First-principles data

Calculations on P₆PdPt₂ (No. 61) with HSE06 hybrid DFT yield a calculated min. direct gap of 1.34 eV. Calculations on Cs3Zr7BCl20 (R-3c) with HSE06 hybrid DFT yield a calculated min. direct gap of 1.93 eV and a calculated band gap in the presence of spin-orbit coupling of 1.90 eV. Calculations on Br₆Cl₂Fe₂Pd (No. 147) with HSE06 hybrid DFT yield a calculated min. direct gap of 2.34 eV. With HSE06 hybrid DFT, we obtain for Ca₂IrNa₂O₆ (No. 12) a calculated min. direct gap of 2.41 eV. With HSE06 hybrid DFT, we obtain for AsNThZn (No. 166) a calculated min. direct gap of 1.50 eV and a calculated band gap in the presence of spin-orbit coupling of 1.26 eV. Calculations on Cl₆Cs₂InTl (No. 225) with HSE06 hybrid DFT yield a calculated min. direct gap of 3.96 eV, a calculated band gap in the presence of spin-orbit coupling of 3.15 eV and a calculated smallest same-k valence-to-conduction gap with SOC of 3.88 eV. With HSE06 hybrid DFT, we obtain for Ba₂O₆ReTl (No. 148) a calculated min. direct gap of 2.29 eV, a calculated band gap in the presence of spin-orbit coupling of 2.16 eV and a calculated smallest same-k valence-to-conduction gap with SOC of 2.16 eV. Calculations on C₁₄H₁₂CoN₄O₅ (No. 12) with HSE06 hybrid DFT yield a calculated min. direct gap of 2.12 eV.